Simulation summary

ScAu8 (I4/mmm)
functional: r²SCAN
density of states at the Fermi level with spin-orbit coupling: 0.41 per eV per atom

Zr8O3N2 (R-3m), spin-orbit: if heavy
functional: r²SCAN
electrical resistivity due to phonon scattering at 300 K in the direction of highest conductivity (r²SCAN plus any spin-orbit coupling correction): 88.71 μΩ·cm
resistivity anisotropy ρ_max/ρ_min (r2SCAN, with any spin-orbit correction): 1.60
r2SCAN Ziman electron-phonon resistivity at 77 K, SOC-corrected where applicable: 16.50 μΩ·cm
temperature coefficient of the phonon-limited resistivity at 300 K (r2SCAN, with any spin-orbit correction): 0.386 % per K
Drude relaxation time at 300 K (r2SCAN, with any spin-orbit correction): 7.8 fs
bare plasma frequency from the r2SCAN functional, after any correction for spin-orbit effects: 2.31 eV